Computed values

With DFT (r2SCAN), we obtain for HfTi2N3 in Immm a visible transmittance T_vis at a film thickness of 10 nm of 69 %, a width of the hyperbolic region of 0.00 eV and a mean imaginary part of the interband dielectric function from 800 to 2500 nm of 21.
With DFT (r2SCAN), we obtain for Sr4AgAu in P4/mmm, no. 123 a visible transmittance T_vis at a film thickness of 10 nm of 53 %, a width of the hyperbolic region of 0.00 eV and a mean imaginary part of the interband dielectric function from 800 to 2500 nm of 24.
Calculations on TmFe2O4 in C2/m, no. 12 with r2SCAN+U yield a visible transmittance T_vis at a film thickness of 10 nm of 90 %, a width of the hyperbolic region of 1.02 eV and a mean imaginary part of the interband dielectric function from 800 to 2500 nm of 0.05.
With DFT (r2SCAN), we obtain for ScTiN2 in R-3m a visible transmittance T_vis at a film thickness of 10 nm of 70 %, a width of the hyperbolic region of 0.00 eV and a mean imaginary part of the interband dielectric function from 800 to 2500 nm of 4.5.
With DFT (r2SCAN), we obtain for Ca2Rh in Fm-3m, no. 225 a visible transmittance T_vis at a film thickness of 10 nm of 35 % and a mean imaginary part of the interband dielectric function from 800 to 2500 nm of 10.
With r2SCAN+rVV10, we obtain for Y6Ge2AsTe3 in C2/m, no. 12 a visible transmittance T_vis at a film thickness of 10 nm of 42 %, a width of the hyperbolic region of 0.00 eV and a mean imaginary part of the interband dielectric function from 800 to 2500 nm of 3.3.
Calculations on CaInSe2 in P4/mmm with r2SCAN+rVV10 yield a visible transmittance T_vis at a film thickness of 10 nm of 81 %, a width of the hyperbolic region of 0.24 eV and a mean imaginary part of the interband dielectric function from 800 to 2500 nm of 0.00.
Calculations on Sc5Mg4Ti in P4/mmm, no. 123 with DFT (r2SCAN) yield a visible transmittance T_vis at a film thickness of 10 nm of 32 %, a width of the hyperbolic region of 0.00 eV and a mean imaginary part of the interband dielectric function from 800 to 2500 nm of 35.